First-principles data

Ba2Cl6Sr in I4/mmm by PBEsol, harmonic, at constant volume → vibrational heat capacity at 298 K from PBEsol harmonic phonon calculations 216.9 J/(mol K)
CdKP in P-6m2, element: K by r2SCAN, harmonic → r2SCAN first phonon gap ω_top/ω_bottom (no gap = 1) 1.61, phonon zero-point energy computed with the r2SCAN functional 26.2 meV/atom, r2SCAN phonon entropy Sph(298 K) 120.0 J/(mol K), K phonon band center from r2SCAN 102 cm⁻¹, mean force constant of K (r2SCAN) 25 N/m, one-dimensional root-mean-square displacement of potassium at 0 K from r2SCAN 0.0671 Å